| compound | space group | method | fast impact-ionisation onset E$_{onset}$ (electrons, G0W0) [eV] | theoretical G0W0 band gap used for the impact ionization rates [eV] | onset energy of fast impact ionization for holes (G0W0) [eV] | electron lifetime τ(E$_{c}$ + 15 eV) from G_0W_0 [fs] |
|---|---|---|---|---|---|---|
| Ba$_{3}$Se$_{2}$S | P$\bar{3}$m1 | G₀W₀@r2SCAN | 8.56 | 3.64 | 10.0 | 0.65 |